Computed values

Calculations on electron self-trapping in monoclinic TaBiBa₂O₆ with r2SCAN (remark: The perfect crystal gains by a distortion that a defect or a carrier set off in another calculation, so it is probably unstable at 0 K, and these numbers are for the undistorted form) yield a polaron self-trapping energy of 0.35 eV, a level position below the CBM of 2.20 eV and an energy cost of the lattice distortion of 1.85 eV.
With r2SCAN, we obtain for electron self-trapping in orthorhombic barium fluoride a polaron self-trapping energy of 0.57 eV, a level position below the CBM of 2.30 eV and an energy cost of the lattice distortion of 1.73 eV.
Calculations on a self-trapped electron in CaLaGa3S7 [P21] with r2SCAN yield a polaron self-trapping energy of 0.08 eV, a level position below the CBM of 1.34 eV and an energy cost of the lattice distortion of 1.26 eV.
With r2SCAN, we obtain for hole self-trapping in ScBiO₄ [Cmmm] a polaron self-trapping energy of 0.08 eV, an energy level above the valence band maximum of 0.73 eV and an energy cost of the lattice distortion of 0.65 eV.
With r2SCAN, we obtain for electron self-trapping in zinc thiogallate [P4̄2m] (remark: no self-trapped carrier was found) a polaron self-trapping energy of 0.00 eV.
Calculations on a self-trapped hole in half-Heusler ScNiBi [F-43m] with r2SCAN (remark: no self-trapped carrier was found) yield a polaron self-trapping energy of 0.00 eV.
With r2SCAN, we obtain for a self-trapped electron in ScGa3N4 [Cm] (remark: no self-trapped carrier was found) a polaron self-trapping energy of 0.00 eV.
Calculations on electron self-trapping in TaMg₂N₃ [C2/m] with r2SCAN (remark: no self-trapped carrier was found) yield a polaron self-trapping energy of 0.00 eV.